Calculated properties

* C4H6N4O4 (P-1, #2): r2SCAN+rVV10 ΔE_hull 304 meV atom⁻¹, E_coh 4.59 eV atom⁻¹, volumetric mass density 1.73 g/cm3
* (NH3OH)C3H2O2N9 (P1, #1): r2SCAN+rVV10 ΔE_hull 481 meV atom⁻¹, E_coh 4.26 eV atom⁻¹, volumetric mass density 1.91 g/cm3
* PbIn2I2Br2 (C2/m, #12): r2SCAN+rVV10 ΔE_hull 48 meV atom⁻¹, E_coh 2.74 eV atom⁻¹, volumetric mass density 5.41 g/cm3, SOC-corrected formation energy -0.658 eV atom⁻¹
* Rb3LaSm2S6 (C2/m, #12): r2SCAN+rVV10 (remark: 4f levels left out) ΔE_hull 2 meV atom⁻¹, volumetric mass density 4.25 g/cm3
* Ba5In4Te4S7 (Imm2): r2SCAN+rVV10 ΔE_hull 1 meV atom⁻¹, E_coh 4.23 eV atom⁻¹, volumetric mass density 4.94 g/cm3, SOC-corrected formation energy -1.567 eV atom⁻¹
* Cu2(SO4)3 (R-3, #148): r2SCAN ΔE_hull 38 meV atom⁻¹, E_coh 4.09 eV atom⁻¹, volumetric mass density 3.34 g/cm3
* BaCuScSe3 (P2_1/m, #11): r2SCAN+rVV10 ΔE_hull 27 meV atom⁻¹, E_coh 4.84 eV atom⁻¹, volumetric mass density 5.41 g/cm3
* Ni5(PO4)4 (P-1, #2): r2SCAN+U ΔE_hull 76 meV atom⁻¹, volumetric mass density 3.91 g/cm3
* SrSn(PO4)2 (C2/c, #15): r2SCAN ΔE_hull 0.0 meV atom⁻¹, E_coh 5.46 eV atom⁻¹, volumetric mass density 4.10 g/cm3, SOC-corrected formation energy -2.577 eV atom⁻¹ [lab value: density = 4.146 g/cm³ (single crystal, 298 K, X-ray density, single-crystal X-ray diffraction)]
* KCdPuBr6 (P-31c, #163): r2SCAN+U ΔE_hull 23 meV atom⁻¹, volumetric mass density 4.39 g/cm3
* FeAsO4 (Pmn21): r2SCAN+U ΔE_hull 51 meV atom⁻¹, volumetric mass density 4.85 g/cm3 [lab value: FeAsO4 (monoclinic, P21/c): density = 4.32 g/cm³ (single crystal, specific gravity)]
* MgB2O(OH)6 (P4_2/n, #86): r2SCAN ΔE_hull 0.0 meV atom⁻¹, E_coh 4.81 eV atom⁻¹, volumetric mass density 2.32 g/cm3 [lab value: MgB2O(OH)6 (pinnoite, P42): density = 2.3 g/cm³]
* Ga3AlSe4 (P6_3mc, #186): r2SCAN+rVV10 ΔE_hull 17 meV atom⁻¹, E_coh 3.67 eV atom⁻¹, volumetric mass density 4.65 g/cm3
* Rb2PbTh2Te6 (C2/m, #12): r2SCAN+rVV10 ΔE_hull 5 meV atom⁻¹, E_coh 4.23 eV atom⁻¹, volumetric mass density 5.73 g/cm3, SOC-corrected formation energy -1.252 eV atom⁻¹
* Cs2AtBr7 (I4/mmm): r2SCAN+rVV10 ΔE_hull 63 meV atom⁻¹, volumetric mass density 4.13 g/cm3, SOC-corrected formation energy -0.913 eV atom⁻¹
* CoV3O8 (P1, #1): r2SCAN+U ΔE_hull 78 meV atom⁻¹, volumetric mass density 2.17 g/cm3
* SbAt3Br2Cl6 (P-1, #2): r2SCAN+rVV10 ΔE_hull 12 meV atom⁻¹, volumetric mass density 4.60 g/cm3, SOC-corrected formation energy -0.589 eV atom⁻¹
* CsKMgF4 (I4mm): r2SCAN ΔE_hull 24 meV atom⁻¹, E_coh 4.31 eV atom⁻¹, volumetric mass density 3.77 g/cm3
* Cs3Sm2BiTe6 (C2/m, #12): r2SCAN+rVV10 (remark: 4f levels left out) ΔE_hull 5 meV atom⁻¹, volumetric mass density 5.75 g/cm3, SOC-corrected formation energy -1.335 eV atom⁻¹
* CsLiMo3O10 (Pnma, #62): r2SCAN ΔE_hull 1 meV atom⁻¹, E_coh 5.38 eV atom⁻¹, volumetric mass density 4.21 g/cm3
* Y2Ge2O7 (P43212): r2SCAN ΔE_hull 8 meV atom⁻¹, E_coh 6.11 eV atom⁻¹, volumetric mass density 5.02 g/cm3
* RbAgRe2O8 (C2/m, #12): r2SCAN ΔE_hull 39 meV atom⁻¹, E_coh 5.15 eV atom⁻¹, volumetric mass density 5.62 g/cm3, SOC-corrected formation energy -1.681 eV atom⁻¹
* BaZrO3 (I4/mcm): r2SCAN ΔE_hull 0.0 meV atom⁻¹, E_coh 6.85 eV atom⁻¹, volumetric mass density 6.18 g/cm3 [lab value: BaZrO3 (Pm-3m): density = 6.26 g/cm³ (pycnometry)]
* C13H15FN2O3 (P-1, #2): r2SCAN+rVV10 ΔE_hull 284 meV atom⁻¹, E_coh 4.77 eV atom⁻¹, volumetric mass density 1.49 g/cm3